Computed values

r2SCAN+U predicts that Cu6 La7 Lu1 O21 [R-3, #148] has a total magnetic moment of 0.00 μB/formula unit.
r²SCAN predicts that Ge1 Hf1 Ti2 [Cmcm, #63] has a total magnetic moment of 0.00 μB/formula unit.
PBE predicts that ε1-Cu3Ge [Pmmn] has a total magnetic moment of 0.00 μB/formula unit.
HSE06 gives Ca7 Na1 O16 V8 [C2/m, #12] a total magnetic moment of 5.00 μB/formula unit.
r²SCAN gives B2 C2 Gd1 [P4/mbm, #127] a total magnetic moment of 0.00 μB/formula unit.
r²SCAN predicts that Li1 Nb1 Rh1 Tl1 [F-43m, #216] has a total magnetic moment of 0.00 μB/formula unit.
WC gives NbRuCoAl [F-43m] (remark: other calculations of this phase find no net moment) a total magnetic moment of 0.97 μB/formula unit.
r2SCAN+U predicts that Br6 Cs1 Np1 Tl1 [P-31c, #163] has a total magnetic moment of 3.00 μB/formula unit.
PBEsol predicts that Co5 Mg2 O7 [Imm2, #44] (remark: another spin order may be lower) has a total magnetic moment of 14.89 μB/formula unit.
rev-vdW-DF2 predicts that Al2GeS [I-42d] has a total magnetic moment of 0.00 μB/formula unit.
r²SCAN gives Hg1 In1 Ni1 O4 [Imma, #74] (remark: another spin order may be lower) a total magnetic moment of 1.00 μB/formula unit.
r²SCAN predicts that V6Ga2H [P-4m2] has a total magnetic moment of 0.51 μB/formula unit.